Formula & Symmetry & Case & Theory & Result & observed \\
\hline
CrAsO$_4$ & I4$_1$md, no. 109 & - & PBE+U & altermagnetic (AM) stabilisation energy ΔE = min(E$_{non}$-AM) − min(E$_{AM}$) 2.9 meV per magnetic atom; average AM spin splitting 0.083 eV; maximal altermagnetic spin-splitting energy 0.51 eV & - \\
CrTiO4 & I41md & - & DFT-PBE & maximum atomic magnetic moment μ$_{max}$ 1.68 μB; saturation magnetization 0.38 T; absolute value of the spin polarization at E$_F$ 100 %; E(lowest non-FM order) − E(FM) 32 meV per magnetic atom & - \\
SrPt2Ge2 & I4/mmm & wavelength: 633, thickness: 10 & PBE, from the optical spectrum & Drude plasma frequency 5.36 eV & - \\
Cs$_3$PtAu$_2$ & P6$_3$/mmc, no. 194 & - & DFT-PBEsol & ρ 7.47 g/cm3; density of states at the Fermi energy 0.30 per eV per atom & - \\
δ-CsPbI$_3$ & - & - & DFT-HSE06 & calculated min. direct gap 3.25 eV & - \\
(0 2 1)-oriented Yb$_3$SiO surface & Pnma, no. 62 & - & r2SCAN+rVV10 & workfunction 3.27 eV & - \\
SbVN$_2$Cl$_2$ & R3m, no. 160 & 2D sheet, 1 layer & PBE+D3(BJ) & energy of cleavage 0.29 J m⁻² & - \\
rock-salt CsF & Fm-3m & - & DFT-PBEsol & C$_{44}$ 7.68 GPa; Hill-averaged Poisson ratio 0.316; v$_L$ (polycrystal) 2.919 km s⁻¹; transverse acoustic velocity v$_T$ in polycrystalline form 1.515 km s⁻¹; θ$_D$^el 169.4 K & C44 = 7.58 GPa (rocksalt), Poisson's ratio = 0.323 (NaCl structure, polycrystal, 298 K, Voigt-Reuss-Hill average of single-crystal constants, from single-crystal elastic constants), Debye temperature = 245 K (from measurements near half the Debye temperature) \\
LaGd$_3$O$_6$ & Pm, no. 6 & - & MACE-MPA-0 (machine-learned potential) & modulus of rigidity (Hill average) 36.31 GPa; VRH Young's modulus 98.67 GPa & - \\
elpasolite Cs$_2$NaYBr$_6$ & - & - & r2SCAN+rVV10 & ω$_{max}$(Γ) without LO-TO splitting 207 cm⁻¹; position of the strongest Raman peak between 120 and 400 cm⁻¹ 185 cm⁻¹; dS/dΩ of the strongest Raman line within 120–400 cm⁻¹ 39.4 10⁻⁹ per cm and steradian; differential Raman cross-section per unit volume summed over all non-LO lines between 120 and 400 cm⁻¹ 45.2 10⁻⁹ per cm and steradian; area of the most intense Raman band in the 120–400 cm⁻¹ range as a percentage of the full-spectrum area 18 % & - \\
AcCl$_3$ & P6$_3$/m, no. 176 & - & r2SCAN+rVV10 & ρ 4.84 g/cm3; decomposition energy ΔE$_d$ (compound minus competing phases) -1471 meV atom⁻¹; cohesive energy of the solid 4.91 eV atom⁻¹ & density = 4.81 g/cm³ \\
ZnTaO$_3$F & Pc, no. 7 & - & r2SCAN+rVV10 & magnetization M 0.00 μB/atom & - \\